Simulation summary

trigonal LiNaSe4Ta2 (space group P-3m1, trigonal) / r2SCAN / energy above the convex hull: 1 meV/atom / cohesive energy: 4.71 eV atom⁻¹ / mass per unit volume: 7.70 g/cm^3 / SOC-corrected formation energy: -1.116 eV atom⁻¹
monoclinic AsBa2N2 (space group C2/m, monoclinic) / r2SCAN+rVV10 / energy above the convex hull: 85 meV/atom / cohesive energy: 4.31 eV atom⁻¹ / mass per unit volume: 4.62 g/cm^3
InF3(10-14) (R-3c) contacted by TaAs(103) (I4_1md) / r2SCAN+rVV10 with HSE06 band edges (remark: this method failed a lab check: a barrier's change between two metals on one substrate) / Schottky barrier to the conduction band: 0.747 eV / Schottky barrier to the valence band: 5.69 eV
rhombohedral AgBa2Mg3 (space group R-3m, rhombohedral) / r2SCAN / computed band gap: 0.00 eV
hexagonal Cl3TlV (space group P6_3/mmc, hexagonal) / r2SCAN+U+rVV10 / effective mass of conduction electrons within the a–b plane: 1.9 m0 / electron effective mass along c: 0.91 m0
Y3MgCu2AgIn2 (space group Amm2) / r2SCAN / σ_abs/V for a small spherical nanoparticle in water at λ = 400–700 nm: 18 μm²/μm³ / σ_abs/V for a small spherical nanoparticle in water at λ = 700–1350 nm: 6.2 μm²/μm³
Y3Zn4Al2 (space group C2/m) / r2SCAN / reflectance trough wavelength: 460 nm / reflectance at the dip minimum: 35 %
monoclinic AgLa2NiZn (space group P2_1/m, monoclinic) / r2SCAN / bulk modulus B_0: 53 GPa
monoclinic Ba2Ge2Zn (space group C2/m, monoclinic) / r2SCAN / interband part of Im ε(ω) at a photon energy of 3 eV: 17 / interband part of Im ε(ω) at a photon energy of 5 eV: 5.8
tetragonal Mg5S4Se (space group I4/mmm, tetragonal), p-type conduction / r2SCAN with spin–orbit coupling / S at carrier concentration 1e+18 cm⁻³ and T = 900 K: 771 μV/K / S at carrier concentration 1e+19 cm⁻³ and T = 900 K: 573 μV/K / S at carrier concentration 1e+20 cm⁻³ and T = 900 K: 377 μV/K / S at carrier concentration 1e+21 cm⁻³ and T = 900 K: 196 μV/K
monoclinic C14H13NOS (space group P2_1, monoclinic) / r2SCAN+rVV10 / energy above the convex hull: 205 meV/atom / cohesive energy: 5.01 eV atom⁻¹ / mass per unit volume: 1.40 g/cm^3
orthorhombic Hf2Si2Zr (space group Pmc2_1, orthorhombic) / a learned potential, quasi-harmonic to first order, on a structure that the potential relaxed and DFT didn't / mean linear thermal expansivity at 300 K calculated with a machine-learned force field (MLFF): 7.1 ppm/K / average coefficient of linear thermal expansion between 300 and 1000 K from a machine-learned interatomic potential: 7.6 ppm/K / average Grüneisen parameter at 300 K from a machine-learning potential: 1.49 / MLIP-predicted isochoric thermal pressure coefficient at 300 K: 3.07 MPa/K / axial thermal expansivity along a at T = 300 K using a machine-learned force field: 8.5 ppm/K / b-axis CTE at 300 K (ML potential): 6.3 ppm/K